Calculated properties

La3Pt2Cu2Ge4 (space group Immm) | r2SCAN meta-GGA | ρ × λ (worst axis): 25.7 ×10⁻¹⁶ Ω m²
La6PtSe5 (space group C2/m) | r2SCAN+rVV10 | ρ × λ (worst axis): 58.9 ×10⁻¹⁶ Ω m²
La5Mg4Ag (space group #123) | r2SCAN meta-GGA | ρ × λ (worst axis): 24.5 ×10⁻¹⁶ Ω m² | current spin polarization: -4 %
Ti2Ru (space group #139) | r2SCAN meta-GGA | ρ × λ (worst axis): 20.6 ×10⁻¹⁶ Ω m²